Calculated properties

r2SCAN+U gives nickel(III) oxyhydroxide (Pmn2₁) a volume of the unit cell (Z = 2) of 59.28 Å³ and a volume per atom of 7.410 Å³.
DFT (PBEsol) gives Mn2NbB4 (Immm) a volume of the unit cell (Z = 2) of 120.5 Å³.
HSE06+D3(BJ) predicts that TaHf₃Se₆Te₂ (P2/m) has a volume of the unit cell of 285.7 Å³, a number of formula units Z of 1 and a volume per atom of 23.81 Å³.
DFT (r2SCAN) predicts that Al₃GaP₂As₂ (Cmm2) has a volume of the unit cell of 345.6 Å³ and a number of atoms in the cell of 16.
DFT (r2SCAN) gives Ni₂RuWGe₂ (P4mm) a volume of the unit cell of 79.78 Å³, a number of formula units Z of 1 and a volume per atom of 13.30 Å³.
PET-OMat-S (machine-learned potential) predicts that ZnCo₃ (P6̄m2) has a volume of the unit cell of 46.02 Å³ and a number of atoms in the cell of 4.
DFT (r2SCAN) gives HgGeO₃ (R3̄c) a volume of the unit cell (hexagonal axes) of 322.1 Å³ and a number of atoms in the cell of 30.
DFT (r2SCAN) predicts that Fe₄ThAs₁₂ (Im3̄) has a volume of the unit cell (34 atoms) of 567.1 Å³ and a volume per atom of 16.68 Å³.
GFN1-xTB (tight binding) predicts that Nb2SeS3 (P-3m1) has a volume of the unit cell of 188.0 Å³, a number of formula units Z of 2 and a volume per atom of 15.67 Å³.
AM05 gives Mg₃BeTe₄ (Cm) a volume of the unit cell (Z = 2) of 489.5 Å³.
DFT (PBEsol) gives CaRu2P2 (I4/mmm) a volume of the unit cell (Z = 2) of 156.5 Å³.
PET-OMAD-S (machine-learned potential) predicts that Al₂CdSe₂Te₂ (P1) has a volume of the unit cell (14 atoms) of 396.3 Å³.
BLYP predicts that ZnPtHf₄ (Cmmm) has a volume of the unit cell (12 atoms) of 242.9 Å³ and a volume per atom of 20.24 Å³.
DFT (r2SCAN) predicts that K2PtCl6-type rubidium hexachlorozirconate has a volume of the unit cell of 1066 Å³, a number of formula units Z of 4 and a volume per atom of 29.62 Å³.
DFT (r2SCAN) predicts that K4BeP2 (R-3m) has a volume of the unit cell (hexagonal axes) of 675.8 Å³ and a number of atoms in the cell of 21.
BEEF-vdW predicts that AlIrHfMg (F4̄3m) has a volume of the unit cell of 266.1 Å³ and a number of formula units Z of 4.
r2SCAN+rVV10 gives Rb₃(OH)₃·2H₂O (Cm) a volume of the unit cell (Z = 2) of 375.9 Å³.
DFT (r2SCAN) predicts that ZnHgCd₂S₂Se₂ (Aem2) has a volume of the unit cell of 820.9 Å³ and a number of atoms in the cell of 32.
r2SCAN+rVV10 gives GeVSe₃ (P1̄) a volume of the unit cell of 226.3 Å³, a number of atoms in the cell of 10 and a volume per atom of 22.63 Å³.
r2SCAN+rVV10 gives CuRuLa₂C (P4/mmm) a volume of the unit cell of 107.3 Å³ and a number of atoms in the cell of 5.
PET-OMAD-S (machine-learned potential) gives stannite-type SnCu₂MgS₄ a volume of the unit cell (Z = 2) of 323.2 Å³.
DFT (r2SCAN) gives zinc-blende tantalum(IV) carbide a volume of the unit cell of 111.4 Å³, a number of formula units Z of 4 and a volume per atom of 13.93 Å³.
r2SCAN+rVV10 gives TlK₃Cs₂Cl₆ (C2/m) a volume of the unit cell (24 atoms) of 817.4 Å³.
r2SCAN+rVV10 predicts that BiAl2Se5 (P1) has a volume of the unit cell (48 atoms) of 1325 Å³.
PET-MAD-S 1.6 (machine-learned potential) predicts that Ag3HF2 (P-3m1) has a volume of the unit cell of 76.58 Å³, a number of atoms in the cell of 6 and a volume per atom of 12.76 Å³.
DFT (r2SCAN) gives Ca23Hf4GeO32 (Cm) a volume of the unit cell (Z = 2) of 1739 Å³.
MACE-MPA-0 (machine-learned potential) predicts that NiPdGeSi (Pm) has a volume of the unit cell of 113.4 Å³ and a number of formula units Z of 2.
DFT (PBEsol) gives VZrMgSrO₆ (F4̄3m) a volume of the unit cell of 487.2 Å³ and a number of formula units Z of 4.
DFT (LDA) predicts that copper(I) tetrathiophosphate (I4̄2m) has a volume of the unit cell (16 atoms) of 263.1 Å³.
DFT (r2SCAN) gives ZrNb2Sb (Cmcm) a volume of the unit cell (16 atoms) of 325.8 Å³.
MACE-MPA-0 (machine-learned potential) predicts that HfGeSi2O8 (I-4m2) has a volume of the unit cell (24 atoms) of 246.0 Å³.
DFT (r2SCAN) predicts that NbLu₃O₇ (C222₁) has a volume of the unit cell of 560.6 Å³ and a number of formula units Z of 4.